DFT results

Q: What does r2SCAN+U shifted to the HSE06 gap give for trigonal K₂Fe(AsO₄)₂ in P3̄, #147?
A: The refractive index at long wavelengths is 2.01, the electronic permittivity is 4.05, the refractive index at 589 nm is 2.57, the birefringence at long wavelengths is 0.357, the birefringence at 589 nm is 1.442 and the onset of direct absorption at 1 per μm is 1.67 eV.